{"formula": "cesium hexafluoroplatinate(IV) (Cs2PtF6)", "sg": "Fm-3m", "xc": "DFT-r2SCAN", "G [GPa]": 7.3, "Young's modulus [GPa]": 19.2, "negative ratio of transverse to axial strain": 0.31, "crystallographic density Dx [g/cm3]": 5.18, "incompressibility K [GPa]": 17.2, "universal anisotropy index (5G_V/GR + KV/KR − 6)": 0.00}
{"formula": "Pd5AlSe", "sg": "P4/mmm", "xc": "DFT-r2SCAN", "G [GPa]": 44.8, "Young's modulus [GPa]": 122, "negative ratio of transverse to axial strain": 0.36, "crystallographic density Dx [g/cm3]": 9.61, "incompressibility K [GPa]": 149, "universal anisotropy index (5G_V/GR + KV/KR − 6)": 0.68}
{"formula": "Li2MgH4", "sg": "P4122", "xc": "r2SCAN+rVV10", "G [GPa]": 26, "Young's modulus [GPa]": 63}
{"formula": "VPt9Ga2", "sg": "P4/mmm", "xc": "DFT-r2SCAN", "G [GPa]": 85.4, "Young's modulus [GPa]": 229, "negative ratio of transverse to axial strain": 0.34, "crystallographic density Dx [g/cm3]": 18.1, "incompressibility K [GPa]": 243, "universal anisotropy index (5G_V/GR + KV/KR − 6)": 0.12}